Calculated properties

Task: estimate the r²SCAN shifted to the HSE06 gap + spin-orbit coupling result for AgBiCa2S4 (Fmm2).
Answer: calculated onset above band gap 0.15 eV, onset of direct absorption at 10 per μm 1.75 eV, direct absorption at 589 nm 17 per μm and efficiency of an ideal solar cell 0.5 μm thick by direct absorption 18.5 %